Computed values

NiAuSn8Sb10 in Cmmm, #65 by vdW-DF2 (remark: doubtful: it includes the strain energy of another functional's geometry) -> alloy formation enthalpy from the I4/mmm parent compounds AuSn4Sb5 and NiSn4Sb5 1.890 meV/atom